DFT results

## Cr8BC3 (C2)
PBEsol+DMFT results
electronic heat capacity coefficient: 27.70 mJ/(mol K²)